First-principles data

- Y2HfGa2 (No. 127): PBEsol unit cell volume 225.0 Å³, number of atoms in the cell 10, volume per atom 22.50 Å³
- Ru3Si (No. 82): r2SCAN volume of the conventional unit cell 426.6 Å³, number of atoms in the cell 32
- ErVO4 (I41/a): r2SCAN unit cell volume 275.5 Å³, number of atoms in the cell 24
- LaAuSn (No. 216): PET-OMAD-S (machine-learned potential) cell volume 328.3 Å³, number of atoms in the cell 12
- Zr2Co (No. 139): N12 conventional cell volume 106.9 Å³, number of formula units Z 2
- Li6Mn4O7 (R3): r2SCAN unit cell volume (hexagonal axes) 533.5 Å³, number of formula units Z 3
- rutile HfO2 (P42/mnm): HSE06 unit cell volume 75.49 Å³, number of atoms in the cell 6
- Co4NiIrCu2 (No. 10): PET-OMat-S (machine-learned potential) unit cell volume (8 atoms) 93.62 Å³
- GaAl3PAs3 (No. 8): PBEsol unit cell volume 354.7 Å³, number of formula units Z 2
- Ba2Au4Ga3Ge (No. 115): r2SCAN unit cell volume 228.5 Å³, number of formula units Z 1
- TaWMo2S8 (No. 187): PBE+D3(BJ) volume of the unit cell 211.9 Å³, number of formula units Z 1
- Mg3Cd3Se5Te (No. 156): r2SCAN conventional cell volume 342.5 Å³, number of atoms in the cell 12
- WSbI (No. 187): LDA volume of the conventional unit cell (Z = 2) 138.8 Å³
- La2Au2Al3 (No. 12): r2SCAN unit-cell volume 310.5 Å³, number of atoms in the cell 14
- CSi3 (No. 148): GFN1-xTB (tight binding) (remark: doubtful: the cells may differ in a second way, such as a distortion that only some of them made, so their differences needn't come from the stated change) unit cell volume (hexagonal axes) 350.7 Å³, number of atoms in the cell 24, volume per atom 14.61 Å³
- WMoAl10 (P312): PET-OMAD-S (machine-learned potential) cell volume V 181.5 Å³, number of formula units Z 1
- Ru2CO (No. 141): HSE06 unit-cell volume (Z = 4) 165.9 Å³
- Co3RuSi4 (R3): SevenNet-l3i5 (machine-learned potential) cell volume (hexagonal axes, 24 atoms) 276.3 Å³
- Ag2CdSnSeS3 (No. 8): r2SCAN+rVV10 cell volume (Z = 2) 399.2 Å³
- Zr2Ir3Cd2 (No. 166): PET-OMat-S (machine-learned potential) unit cell volume (hexagonal axes) 405.6 Å³, number of atoms in the cell 21
- Si5C3Ge2 (R3m): PBE unit cell volume (hexagonal axes, 30 atoms) 453.0 Å³
- Cu3Se2 (No. 113): r2SCAN unit cell volume 173.4 Å³, number of formula units Z 2
- Ba2C7O (No. 12): r2SCAN cell volume (Z = 4) 638.8 Å³
- K2TiNiAs2 (No. 115): r2SCAN+rVV10 unit cell volume 136.9 Å³, number of formula units Z 1